First-principles data

[PBEsol+DMFT] Al4NbGa3 [#139]: largest lasting magnetic moment of any d shell in the paramagnetic regime = 0.131 Bohr magnetons, largest instantaneous d-electron local moment = 1.713 Bohr magnetons, quasiparticle mass renormalization = 1.059
[PBEsol+DMFT] Zr2Ni4GaSb [#164]: largest lasting magnetic moment of any d shell in the paramagnetic regime = 0.061 Bohr magnetons, largest instantaneous d-electron local moment = 1.030 Bohr magnetons, quasiparticle mass renormalization = 1.187